First-principles data

TlInP2 (space group R3m) by r2SCAN → unit-cell volume (hexagonal axes, 12 atoms) 319.8 Å³